When tetragonal Ti3RuCoCu (#139) (+1.5% isotropic strain within the (001) plane) is calculated with DFT (r2SCAN), the magnetic moment per atom is 0.1 Bohr magnetons per atom.
When orthorhombic CoNi3As2 (#72) is calculated with DFT (r2SCAN), the magnetic moment per atom is 0.0 Bohr magnetons per atom.
When triclinic NaLiLu2(NO3)8 (#1) is calculated with hybrid DFT (HSE06), the magnetic moment per atom is 0.0 Bohr magnetons per atom.
When orthorhombic La2MgO4 (#64) is calculated with PBE0, the magnetic moment per atom is 0.0 Bohr magnetons per atom.
When monoclinic BaMoO3 (#8) is calculated with r²SCAN+U, the magnetic moment per atom is 0.0 Bohr magnetons per atom.
We ran hybrid DFT (HSE06) on tetragonal NaLaTa2O7 (#119) and found that its magnetic moment per atom is 0.0 Bohr magnetons per atom.
When Pd5C3Bi (P-3) is calculated with DFT (r2SCAN), the magnetic moment per atom is 0.0 Bohr magnetons per atom.
When tetragonal Ag2MgSiS4 (#82) is calculated with DFT (r2SCAN), the magnetic moment per atom is 0.0 Bohr magnetons per atom.
When Li2BeGeSe4 (I-4) is calculated with DFT (r2SCAN), the magnetic moment per atom is 0.0 Bohr magnetons per atom.
We ran DFT (r2SCAN) on triclinic CdTi3Sn2W3O18 (#2) and found that its magnetic moment per atom is 0.0 Bohr magnetons per atom.
When rhombohedral SnGeTeS (#160) is calculated with r²SCAN+rVV10, the magnetic moment per atom is 0.0 Bohr magnetons per atom.
We ran DFT (r2SCAN) on orthorhombic Tm3Os (#62) (remark: 4f moments left out) and found that its magnetic moment per atom is 0.0 Bohr magnetons per atom.
When CsRbBi2 (P21/c) is calculated with DFT (r2SCAN), the magnetic moment per atom is 0.0 Bohr magnetons per atom.
When orthorhombic Cs2Cu2VTe4 (#21) is calculated with r²SCAN+rVV10, the magnetic moment per atom is 0.1 Bohr magnetons per atom.
We ran DFT (r2SCAN) on trigonal NaAgRuF6 (#163) and found that its magnetic moment per atom is 0.2 Bohr magnetons per atom.
We ran DFT (r2SCAN) on rhombohedral Ag3CuF6 (#148) and found that its magnetic moment per atom is 0.0 Bohr magnetons per atom.